Simulation summary

[r²SCAN] K2Sr3Si3O10 in C2/c: E_above_hull = 0.0 meV per atom, cohesive energy = 5.80 eV per atom, ρ = 3.73 g/cm³